DFT results

Zr3SeTe5 (P3m1, No. 156) was studied in HSE06+D3(BJ), where its ΔHf equals -1.1 eV per atom.

Er5Ni3Al3Ge4 (Pmmn) was studied in DFT-r2SCAN, where its ΔHf equals -0.9 eV per atom.

Within DFT-PBEsol, Ag2GaBSe4 (I-4, No. 82) is found to have a ΔHf of -0.2 eV per atom.

Within DFT-r2SCAN, YMn8Fe4 (Cm, No. 8) is found to have a ΔHf of 0.0 eV per atom.

Within DFT-r2SCAN, Mg5Pd (Cmmm, No. 65) is found to have a ΔHf of -0.2 eV per atom.

Within DFT-PBEsol, NbCu3 (P4/mmm) is found to have a ΔHf of 0.1 eV per atom.

Within DFT-r2SCAN, MnCo2AuN (P4/mmm, No. 123) is found to have a ΔHf of -0.2 eV per atom.

Within RPA@r²SCAN, MgRh2NiC (P4/mmm, No. 123) is found to have a ΔHf of -0.2 eV per atom.